Calculated properties

[DFT (PBE)] cubic KCdF3 in Pm-3m: cell volume (Z = 1) = 89.04 Å³
[SCAN] half-Heusler TiPtSn in F-43m: conventional cell volume = 232.4 Å³, number of atoms in the cell = 12, volume per atom = 19.37 Å³
[DFT (r2SCAN)] ZrVN2 in P4/mmm, tetragonal (remark: doubtful): cell volume = 43.77 Å³, number of atoms in the cell = 4
[DFT (r2SCAN)] RhGe3BP4 in P1, triclinic: unit cell volume = 147.7 Å³, number of atoms in the cell = 9
[DFT (r2SCAN)] YHf2Ir2 in I4/mmm, tetragonal: volume of the unit cell = 216.5 Å³, number of formula units Z = 2
[r²SCAN+D3(BJ)] Pt2Se3Te in C2/m, monoclinic: unit cell volume = 520.2 Å³, number of formula units Z = 4
[DFT (r2SCAN)] CsNaSn2 in I41/acd, tetragonal: cell volume = 2988 Å³, number of formula units Z = 16, volume per atom = 46.69 Å³
[r²SCAN+U] CaNiIn2O5 in Pmc21, orthorhombic: cell volume (72 atoms) = 863.3 Å³
[r²SCAN+D3(BJ)] AsTe in C2/m: volume of the conventional unit cell = 638.3 Å³, number of formula units Z = 12, volume per atom = 26.59 Å³
[SevenNet-l3i5 (machine-learned potential)] ScAu2 in I4/mmm, tetragonal: volume of the conventional unit cell (6 atoms) = 112.9 Å³
[DFT (r2SCAN)] Bi2GeN2O2 in P-3m1, trigonal: volume of the unit cell (Z = 1) = 121.5 Å³
[PET-OMat-S (machine-learned potential)] Ca3MgZn2N2As2 in Pm: unit-cell volume (10 atoms) = 188.4 Å³, volume per atom = 18.84 Å³